Computed values

Compound & Space group & Functional & Result \\
\hline
Al4NiY & Pmma, orthorhombic & r²SCAN & ρ × λ (worst axis) 23.9 ×10⁻¹⁶ Ω m² \\
Ag2Pt3 & R-3m, rhombohedral & r²SCAN & ρ × λ (worst axis) 14.9 ×10⁻¹⁶ Ω m² \\
PaCeO4 & I41/amd, tetragonal & r²SCAN & ρ × λ (worst axis) 247 ×10⁻¹⁶ Ω m²; transport spin polarization 97 % \\
Mg3Ir2PdIn3 & P-62m & r²SCAN & ρ × λ (worst axis) 20.1 ×10⁻¹⁶ Ω m² \\